Calculated properties

Formula	Symmetry	System	Functional	Result
Bi4MnS7 (31-1)	C2/m	terminated by S over Bi	r²SCAN	height of occupied surface states above the valence-band maximum (VBM) 0.19 eV; tensile surface stress τ averaged over in-plane directions 0.1 N/m
SiO2	C2/c	(11-2) surface, ending in O over O	r²SCAN	height of occupied surface states above the valence-band maximum (VBM) 3.47 eV; unoccupied surface-state depth (Ec − Ess) 2.50 eV; tensile surface stress τ averaged over in-plane directions 2.1 N/m
HfSiO4	I41/amd	(100) surface, ending in O over HfSiO2	r²SCAN	height of occupied surface states above the valence-band maximum (VBM) 0.49 eV; unoccupied surface-state depth (Ec − Ess) 0.30 eV; tensile surface stress τ averaged over in-plane directions 2.9 N/m
Y2WO6	P2/c	(100) surface, ending in half a plane of YO2 over O	r²SCAN	height of occupied surface states above the valence-band maximum (VBM) 0.70 eV; tensile surface stress τ averaged over in-plane directions 0.0 N/m
BaGaSbO5	C2/c	(100) surface, ending in O over O and BaGaSbO	r²SCAN	height of occupied surface states above the valence-band maximum (VBM) 0.82 eV; unoccupied surface-state depth (Ec − Ess) 0.31 eV; tensile surface stress τ averaged over in-plane directions 1.2 N/m
CsSO3F (100)	P21/c	terminated by O over O and CsS	r²SCAN	height of occupied surface states above the valence-band maximum (VBM) 0.12 eV; tensile surface stress τ averaged over in-plane directions 0.2 N/m
Na2Cu(SO4)2·2H2O (100)	P21/c	terminated by a half layer of CuO2 over H	r²SCAN	height of occupied surface states above the valence-band maximum (VBM) 0.14 eV; unoccupied surface-state depth (Ec − Ess) 0.60 eV; tensile surface stress τ averaged over in-plane directions 0.6 N/m
monoclinic Sr2ScSbO6 (10-1)	-	terminated by O over O and O	r²SCAN	height of occupied surface states above the valence-band maximum (VBM) 0.40 eV; unoccupied surface-state depth (Ec − Ess) 1.31 eV; tensile surface stress τ averaged over in-plane directions 0.8 N/m
K2SnBr6 (100)	P4/mnc	terminated by a half layer of Br over a half layer of Br and K2SnBr2	r²SCAN+rVV10	height of occupied surface states above the valence-band maximum (VBM) 0.25 eV; tensile surface stress τ averaged over in-plane directions 0.0 N/m
HP2-SiS2 (10-1)	-	terminated by Si over 4 S	r²SCAN	height of occupied surface states above the valence-band maximum (VBM) 1.13 eV; tensile surface stress τ averaged over in-plane directions 0.0 N/m
ferruccite (NaBF4)	-	(010)-oriented surface, terminated by 2 F over NaB	r²SCAN	height of occupied surface states above the valence-band maximum (VBM) 0.15 eV; unoccupied surface-state depth (Ec − Ess) 0.15 eV; tensile surface stress τ averaged over in-plane directions 0.4 N/m
PbAlO(BO3)	Pnma	(101) surface, ending in O over B, Pb, 2 O, Pb and O	r²SCAN	height of occupied surface states above the valence-band maximum (VBM) 1.44 eV; tensile surface stress τ averaged over in-plane directions 0.5 N/m